Simulation summary

compound; space group; functional; result
monoclinic K2CaPbO4; P2/c, no. 13; r2SCAN+rVV10; "volume of the unit cell 248.0 Å³; number of atoms in the cell 16"
rhombohedral AlTe (aluminium monotelluride); R3m, no. 160; r2SCAN+D3(BJ); "volume of the unit cell (hexagonal axes, 12 atoms) 375.1 Å³; volume per atom 31.25 Å³"
trigonal Ti2C (dititanium carbide); P-3m1, no. 164; DFT-LDA; volume of the conventional unit cell (3 atoms) 37.77 Å³
cubic Li6NBr3; Fm-3m, no. 225; r²SCAN; "volume of the unit cell 719.6 Å³; number of atoms in the cell 40; volume per atom 17.99 Å³"
monoclinic Ba2WO2N2; P21/c, no. 14; r²SCAN; conventional cell volume (Z = 4) 531.2 Å³
tetragonal NbCo2Al3; P4/mmm, no. 123; AM05; "conventional cell volume (6 atoms) 77.61 Å³; volume per atom 12.94 Å³"
tetragonal HfTiNbAu; P4mm, no. 99; r²SCAN; "cell volume 73.03 Å³; number of atoms in the cell 4"
triclinic Li2Ca2P6O18·8H2O; P-1, no. 2; r²SCAN; volume of the conventional unit cell (Z = 1) 525.7 Å³
TaPt3; P21/m; GGA-PBEsol; "cell volume V (16 atoms) 245.9 Å³; volume per atom 15.37 Å³"
tetragonal BaZrN2; P4/nmm, no. 129; r²SCAN; "cell volume V (8 atoms) 146.2 Å³; volume per atom 18.27 Å³"
tetragonal La2SnPbO2; P4mm, no. 99; HISS; "unit cell volume (Z = 1) 142.1 Å³; volume per atom 23.68 Å³"
rock-salt PbSe; Fm-3m; DFT-LDA; "unit-cell volume 219.6 Å³; number of formula units Z 4"
hexagonal TaRh2; P63/mmc, no. 194; HISS+SOC; unit-cell volume (Z = 2) 88.92 Å³
monoclinic PaSc5C5; Cm, no. 8; r²SCAN; conventional cell volume (Z = 2) 331.8 Å³
monoclinic LaSe2 (lanthanum diselenide); P21/c, no. 14; HSE; "unit cell volume 313.3 Å³; number of formula units Z 4; volume per atom 26.11 Å³"
hexagonal SrPt3Ag2; P6/mmm, no. 191; GGA-PBEsol; volume of the unit cell (6 atoms) 114.3 Å³